DFT results

## Hf2Au3Li in #99
r2SCAN+D3(BJ) results
unit-cell volume: 105.9 Å³
number of atoms in the cell: 6

## Cs2Rb3PuO6 in C2/m
r²SCAN results
cell volume V (Z = 2): 528.0 Å³
volume per atom: 22.00 Å³

## wurtzite ZnS in P63mc
PBEsol results
cell volume: 76.99 Å³
number of atoms in the cell: 4

## InAl2P3 in Imm2
GFN1-xTB (tight binding) results
conventional cell volume: 275.7 Å³
number of atoms in the cell: 12

## MgZrPd2 in #194
vdW-DF-cx results
volume of the unit cell (8 atoms): 140.9 Å³
volume per atom: 17.61 Å³

## Nb3WCN3 in #156
r²SCAN results
volume of the conventional unit cell (8 atoms): 86.21 Å³

## In2Ga2PSb3 in #166
PBEsol results
volume of the unit cell (hexagonal axes): 563.1 Å³
number of formula units Z: 3

## V4CoZn in P4/mmm
PET-OMat-S (machine-learned potential) results
cell volume V (6 atoms): 77.92 Å³

## MgZnIr4O8 in F-43m
SevenNet-0+D3(BJ) (machine-learned potential) results
cell volume (56 atoms): 646.3 Å³

## CdZnTe2 in R3m
PBEsol results
volume of the conventional unit cell (hexagonal axes, 12 atoms): 372.1 Å³

## Y4Ir in #57
r²SCAN results
cell volume V (20 atoms): 580.6 Å³
volume per atom: 29.03 Å³

## In4AlP5 in I-4
r²SCAN results
cell volume V: 491.5 Å³
number of formula units Z: 2